First-principles data

* Pt4Ni3PdAu4In4 (I4mm): HSE06 enthalpy of formation -0.2 eV per atom